Calculated properties

1. PbPd2Dy2 (space group P4/mbm, #127): r²SCAN states at the Fermi level 0.51 per eV per atom
2. LaMg12 (space group I4/mmm): r²SCAN states at the Fermi level 0.37 per eV per atom
3. TaTi3 (space group Imm2, #44): r²SCAN states at the Fermi level 1.05 per eV per atom
4. RhNb2Si2 (space group P4/mbm, #127): r²SCAN states at the Fermi level 0.61 per eV per atom